Calculated properties

La2Pd4GeAs3 (P-4m2) by r²SCAN → unit cell volume (10 atoms) 196.0 Å³
Au5Ag2Al (Pbam) by GGA-PBEsol → unit cell volume (16 atoms) 266.4 Å³
NaGeSbO5 (C2/c) by r²SCAN → unit cell volume (Z = 4) 395.2 Å³, volume per atom 12.35 Å³
Ag2CdSiTeSe3 (Pc) by HSE → unit cell volume 438.2 Å³, number of formula units Z 2
Zn7W (Fm-3m, #225) by rMS-RPBEl → unit cell volume 459.1 Å³, number of atoms in the cell 32
InAuPd2 (P4/mmm, #123) by PET-OMat-S (machine-learned potential) → unit cell volume (4 atoms) 68.43 Å³
Hf4NbVC6 (C2/m) by r²SCAN → unit cell volume 280.2 Å³, number of atoms in the cell 24, volume per atom 11.68 Å³
Bi2InN3 (P-3m1) by DFT-LDA → unit cell volume (Z = 2) 178.5 Å³
MoScGe (P4/nmm, #129) by GGA-PBEsol → unit cell volume (Z = 2) 103.5 Å³, volume per atom 17.25 Å³
double perovskite strontium aluminum niobate by PET-OMat-S (machine-learned potential) → unit cell volume 489.6 Å³, number of atoms in the cell 40
TaNiGe (Pnma) by r²SCAN → unit cell volume 167.9 Å³, number of atoms in the cell 12, volume per atom 13.99 Å³
Zn5Ti2Ge (Pbam, #55) by r²SCAN → unit cell volume 233.4 Å³, number of atoms in the cell 16